DFT results

BaGe3Si [I4mm] / DFT-PBEsol / unit cell volume (10 atoms) 227.5 Å³
Au4CuInNi6 [Pmm2] / DFT-PBEsol / unit cell volume (Z = 1) 182.0 Å³